DFT results

Q: What does N12 give for K2H4CoS2O10 (P-1, #2)?
A: The formation energy per atom is -1.43 eV per atom.

Q: What does DFT (r2SCAN) give for CeAgGe (P63mc)?
A: The formation energy per atom is -0.65 eV per atom.

Q: What does hybrid DFT (HSE06) give for TiTa3WB5O20 (I41md, #109)?
A: The formation energy per atom is -2.66 eV per atom.

Task: estimate the DFT (PBEsol) result for V2PdAg (P4/mmm, #123).
Answer: formation energy per atom 0.11 eV per atom

Task: estimate the r2SCAN+U result for FePO4 (Pbca, #61).
Answer: formation energy per atom -2.17 eV per atom
Experiment gives FePO4 (heterosite, Pnma) a formation enthalpy of -2.165 eV/atom.

Q: What does DFT (r2SCAN) give for Zr4GaGe (I422, #97)?
A: The formation energy per atom is -0.68 eV per atom.

Q: What does DFT (r2SCAN) give for ZrNi3Ge2 (P63/mmc)?
A: The formation energy per atom is -0.54 eV per atom.

Q: What does hybrid DFT (HSE06) give for TiTa2Nb5 (I4/mmm, #139) (remark: doubtful: it includes the strain energy of another functional's geometry)?
A: The formation energy per atom is 0.03 eV per atom.

Q: What does DFT (r2SCAN) give for β-K2SO4?
A: The formation energy per atom is -2.05 eV per atom.
When K2SO4 (Pnma) is measured, the formation enthalpy is -1434 kJ/mol (298 K).

Q: What does hybrid DFT (HSE06) give for CaPd2Sn (R-3m)?
A: The formation energy per atom is -0.86 eV per atom.

Q: What does DFT (r2SCAN) give for Sr3Pd3In8 (C2/m, #12)?
A: The formation energy per atom is -0.59 eV per atom.

Task: estimate the r2SCAN+U result for CeNiUO6 (P-31c, #163).
Answer: formation energy per atom -2.88 eV per atom

Task: estimate the r2SCAN+U+rVV10 result for NaCrGe2Cl8 (P-1, #2).
Answer: formation energy per atom -1.22 eV per atom

Q: What does DFT (r2SCAN) give for YMg14Ti (Pm, #6)?
A: The formation energy per atom is 0.03 eV per atom.

Task: estimate the DFT (r2SCAN) result for Zr2Rh2Cu2InAl (P-4m2, #115).
Answer: formation energy per atom -0.59 eV per atom

Q: What does PET-OMat-S (machine-learned potential) give for Hf4IrAu (P4/mmm, #123)?
A: The formation energy per atom is -0.57 eV per atom.